1. Al12 Ca1 (space group I4/mmm): r2SCAN permittivity at 633 nm (ε1) -44, permittivity at 633 nm (ε2) 31
2. Ca1 O8 Te1 Zr2 (space group Cmmm), Li_Ca defect: r2SCAN with HSE06 band edges emission width at 300 K (electron capture at charge 0) 0.82 eV
3. O5 Ta1 V1 (space group P2₁/c), Cl_O defect, site 4e at 0.42 0.24 0.55: HSE06 (remark: further charges may be stable) transition level above valence band (+1/0) 2.78 eV, transition level below conduction band (+1/0) 0.82 eV
4. Ba1 Ge1 S2 (space group P2₁/c): r2SCAN+rVV10 quadrupole coupling size (Ge) 60.0 MHz, highest NQR line (Ge) 9.85 MHz
5. H1 Mo1 Na1 O5 Zn1 (space group Pnma): r2SCAN highest polar longitudinal frequency 3537 cm-1
6. Ba2 Cu2 Nb1 Nd1 O8 (space group P4/mmm): r2SCAN Neel temperature without 4f moments 208 K, mean field temperature without 4f moments 358 K, Curie Weiss temperature without 4f moments -299 K, magnon bandwidth 398 meV, fastest magnon speed 130 km/s, slowest magnon speed 13 km/s
7. AgZn2InO4 (space group I-42m), -3% uniaxial strain along [110]: BEEF-vdW energy relative to the unstrained cell 3.254 meV/atom, uniaxial stress, positive in tension -2.241 GPa
8. YInO2S (space group P4mm): optB88-vdW formation energy -2.53 eV per atom
9. Rh2 Sr3 Zn9 (space group Immm): r2SCAN colour CIELAB (L*) 83, colour CIELAB (a*) -1, colour CIELAB (b*) 9, colour CIELAB (C*) 9
10. Be1 Hg1 S2 (space group I-42d), Sᵢ defect: r2SCAN with HSE06 band edges emission width at 300 K (electron capture at charge +1) 0.38 eV
11. Al1 Fe2 Pd8 (space group C2/m), (100) surface plane, 19.8 Å film: r2SCAN mean distance to the nearest neighbour 2.580 Å, distance between the film's outermost nuclei 18.43 Å, shortest distance between two atoms 2.455 Å
12. Ag1 Au3 Cr2 Pt2 (space group Fmmm): r2SCAN density of states within about 0.2 eV of the Fermi level 0.498 states/eV per atom, spin polarisation near the Fermi level 73.44 %, shear modulus (Hill average) 50.81 GPa, Young's modulus (Hill average) 137.9 GPa, largest spin moment on one atom 3.835 μB, Poisson's ratio (Hill average) 0.357
13. AgBiP2O7 (space group P21/c): r2SCAN shifted to the HSE06 gap with spin–orbit coupling onset of direct absorption at 1 per μm 4.12 eV, calculated onset above band gap 0.05 eV, onset of direct absorption at 10 per μm 5.53 eV, direct absorption at 589 nm 0.00 per μm, efficiency of an ideal solar cell 0.5 μm thick by direct absorption 0.0 %
14. P2 S1 Se1 Te1 (space group C2/m): rev-vdW-DF2 formation energy 0.01 eV per atom
15. Zr4Pd5In (space group P4/mmm): PBEsol lowest optical phonon at the zone centre (negative if imaginary) 38.06 cm⁻¹
16. C₁₂H₁₃N₃ (space group P-1): r2SCAN+rVV10 mean Bader charge (C) 0.27 e, mean Bader charge (H) 0.06 e, mean Bader charge (N) -1.32 e
17. Ag3 P1 (space group Pm-3m): HSE06 electron effective mass 0.29 electron masses
18. Cl6 Mg1 Sc1 Tl1 (space group P-31c): HSE06 calculated band gap 4.52 eV
19. ordered RuGe₀.₂₅Si₀.₇₅ (space group R3), at 2 GPa: r2SCAN volume 13.2 Å³ per atom
20. Ca1 Rh1 Y1 (space group I4mm): r2SCAN+rVV10 elastic constant (C11) 96.2 GPa, elastic constant (C12) 33.5 GPa, elastic constant (C13) 28.2 GPa, elastic constant (C33) 69.2 GPa, elastic constant (C44) 18.7 GPa, elastic constant (C66) 14.5 GPa
21. Mg2 N1 Ni6 (space group Fm-3m): r2SCAN elastic constant (C11) 221 GPa, elastic constant (C12) 139 GPa, elastic constant (C44) 79.1 GPa
22. Zr3CuC (space group Cmcm): r2SCAN nearest neighbours (Zr–C) 2.29 Å, nearest neighbours (Zr–Cu) 2.74 Å
23. Hf1 Ni2 P2 (space group P-3m1): r2SCAN plasma frequency 4.16 eV, rms Fermi velocity 4.35 ×10⁵ m/s, resistivity times mean free path 14.1 ×10⁻¹⁶ Ω m², lowest plasma frequency 3.95 eV, highest plasma frequency 4.54 eV, resistivity times mean free path along best axis 12.3 ×10⁻¹⁶ Ω m²
24. wurtzite ZnO (space group P6₃mc), Au_Zn defect: DD-RSH-CAM (remark: further charges may be stable) transition level above valence band (+3/+1) 0.67 eV, transition level below conduction band (+3/+1) 3.25 eV, transition level above valence band (+1/0) 1.18 eV, transition level below conduction band (+1/0) 2.75 eV, transition level above valence band (0/-1) 2.51 eV, transition level below conduction band (0/-1) 1.42 eV; vs lab value: ZnO (P63mc): defect level above the valence band 450 meV, or 0.45 eV (for Au, acceptor, on Zn site), defect level above the valence band 450 meV, or 0.45 eV (for Au, acceptor, approximate)
25. monoclinic ZrO2 (space group P21/c), N on O's site next to Sc on Zr's site: HSE06 (remark: N_O–Sc_Zr(0) is lower with its parts further apart) binding energy (positive if they attract) (between neutral defects) 1.76 eV
26. natisite-type Na₂TiGeO₅: phonons at Γ and the response to a field (r2SCAN) static permittivity, as AMSET was given it 10.7, polar phonon's effective energy 53 meV
27. CdBeS2 (space group I-42d), interstitial H: r2SCAN with HSE06 band edges transition level above valence band (+1/-1) 2.23 eV, transition level below conduction band (+1/-1) 1.29 eV
28. F8 Na1 Sr2 Y1 (space group I-4m2): r2SCAN electrons per atom (filled shells, Y 4d) 0.9, band centre from the valence band top (filled shells, Y 4d) -1.98 eV, electrons per atom (filled shells, F 2p) 5.7, band centre from the valence band top (filled shells, F 2p) -1.16 eV
29. β-TeO₃: HSE06 electronic permittivity 4.26, refractive index 2.06, birefringence 0.083, reflectance below the gap 0.121, electronic polarisability 5.74 Å³ per formula unit
30. I6 Mg1 Rb2 Sr1 (space group R-3): r2SCAN+rVV10 volume 42.9 Å³ per atom
31. F6 Pt1 Zn1 (space group R-3): r2SCAN energy above hull 0.0 meV/atom, cohesive energy 3.51 eV/atom, density 6.32 g/cm³, formation energy with spin-orbit coupling -1.976 eV/atom; vs lab value: density 6.31 g/cm³ (LiSbF6 type, powder)
32. Pt₅Ga₃ deposited on O-terminated diamond(110): r2SCAN interface energy 1.47 J/m²